| Crystal | Symmetry | Functional | Result |
|---|---|---|---|
| Ba2NiIrSi2 | P-4m2, #115 | r²SCAN+rVV10 | exfoliation energy 41.9 meV/Å^2; E_exf 110 meV/atom; single-layer electronic density of states at the Fermi energy 0.64 per eV per atom; monolayer WF 2.80 eV; net moment μ_net of the free-standing layer 0.59 μB per formula unit |
| H4Si3O4 | P21/c | r²SCAN+D4 | exfoliation energy 10.0 meV/Å^2 |
| Ge3As2P | C2/m, #12 | r²SCAN+rVV10 | exfoliation energy 19.0 meV/Å^2; E_exf 64 meV/atom; ionization potential of the 2D sheet 5.56 eV; monolayer EA 3.78 eV |
| Cu2CrS4 | P-42m, #111 | r²SCAN+rVV10 | exfoliation energy 19.9 meV/Å^2; E_exf 77 meV/atom; exfoliation energy from a more stable stacking 21.8 meV/Å^2; ionization potential of the 2D sheet 5.57 eV |
| K2AuGa | P4/nmm, #129 | r²SCAN+rVV10 | exfoliation energy 24.2 meV/Å^2; exfoliation energy per unit area without the van der Waals term 19.86 meV/Å^2 |
| Sb2AsP | Cm, #8 | r²SCAN+rVV10 | exfoliation energy 29.4 meV/Å^2; E_exf 133 meV/atom; electrostatic potential step across the monolayer 0.11 eV |
| iridium(IV) selenide | P-1, #2 | r²SCAN+rVV10 | exfoliation energy 22.6 meV/Å^2; E_exf 82 meV/atom; ionization potential of the 2D sheet 5.62 eV |
| Pa2CCl2 | R-3m, #166 | r²SCAN+D4 | exfoliation energy 13.85 meV/Å^2 |
| MgGa2Se2S2 | R-3m | r²SCAN+rVV10 | exfoliation energy 15.6 meV/Å^2; E_exf 28 meV/atom; ionization potential of the 2D sheet 5.82 eV; monolayer EA 3.75 eV; monolayer thickness excluding van der Waals radii 9.23 Å |
| 1T-ZrTe2 | P-3m1 | r²SCAN+D4 | exfoliation energy 16.1 meV/Å^2; exfoliation energy per unit area without the van der Waals term 6.01 meV/Å^2 |
| boron nitride | P6_3/mmc, #194 | r²SCAN+rVV10 | exfoliation energy 21.1 meV/Å^2; E_exf 57 meV/atom; ionization potential of the 2D sheet 6.04 eV; monolayer EA 0.84 eV |
| YCmCl6 | C2 | r²SCAN+rVV10 | exfoliation energy 9.3 meV/Å^2; E_exf 49 meV/atom; ionization potential of the 2D sheet 8.15 eV |
| Ti2TaSe6 | P-31m, #162 | r²SCAN+rVV10 | exfoliation energy 22.6 meV/Å^2; E_exf 81 meV/atom; single-layer electronic density of states at the Fermi energy 0.42 per eV per atom; monolayer WF 5.17 eV; monolayer thickness excluding van der Waals radii 3.12 Å |
| disilicon tritelluride | P-31m, #162 | r²SCAN+rVV10 | exfoliation energy 19.9 meV/Å^2; E_exf 79 meV/atom; exfoliation energy from a more stable stacking 20.8 meV/Å^2; single-layer electronic density of states at the Fermi energy 0.48 per eV per atom; monolayer WF 4.75 eV |
| titanium(IV) sulfide | P6_3mc, #186 | r²SCAN+rVV10 | exfoliation energy 19.5 meV/Å^2; E_exf 66 meV/atom; ionization potential of the 2D sheet 6.08 eV; monolayer EA 5.79 eV |
| CeGdO2Br2 | P4mm, #99 | r²SCAN+rVV10 | exfoliation energy 20.5 meV/Å^2; E_exf 54 meV/atom; monolayer thickness excluding van der Waals radii 5.65 Å; d_interlayer (bulk) 7.71 Å; min. interlayer contact length 3.62 Å |
| Er2AsCl2 | P-3m1 | r²SCAN+rVV10 | exfoliation energy 14.36 meV/Å^2 |
| aluminium monoselenide | R3m, #160 | r²SCAN+rVV10 | exfoliation energy 14.3 meV/Å^2 |
| Y3C | Immm | r²SCAN+rVV10 | exfoliation energy 127.7 meV/Å^2; E_exf 582 meV/atom; single-layer electronic density of states at the Fermi energy 0.83 per eV per atom; monolayer WF 3.01 eV; net moment μ_net of the free-standing layer 1.41 μB per formula unit |
| germanium(IV) sulfide | P4_2/nmc, #137 | r²SCAN+D4 | exfoliation energy 15.8 meV/Å^2 |
| PrRhI | P4/nmm, #129 | r²SCAN+D4 | exfoliation energy 13.8 meV/Å^2; exfoliation energy per unit area without the van der Waals term 3.83 meV/Å^2 |
| As2SeS2 | R-3m, #166 | optB86b-vdW | exfoliation energy 22.5 meV/Å^2; isolated-layer ionization energy IE (work function if metallic) 5.951 eV; net sheet magnetisation of a free-standing layer 0 μB per nm²; calculated difference between the minimum direct gap and the fundamental band gap of the freestanding monolayer 0.34 eV; calculated ΔEg (free-standing 1L − bulk) 0.26 eV |
| LiCrBr4 | P2/c, #13 | r²SCAN+rVV10 | exfoliation energy 12.9 meV/Å^2 |
| CaSn2N2 | R-3m | r²SCAN+rVV10 | exfoliation energy 19.9 meV/Å^2; E_exf 38 meV/atom; exfoliation energy from a more stable stacking 24.0 meV/Å^2 |
| Ca2PtGa | R3m, #160 | r²SCAN+rVV10 | exfoliation energy 42.0 meV/Å^2; E_exf 170 meV/atom; single-layer electronic density of states at the Fermi energy 0.83 per eV per atom; monolayer WF 2.69 eV; monolayer thickness excluding van der Waals radii 3.46 Å |
| BeTe | R-3m | r²SCAN+rVV10 | exfoliation energy 15.6 meV/Å^2; E_exf 53 meV/atom; exfoliation energy from a more stable stacking 15.9 meV/Å^2 |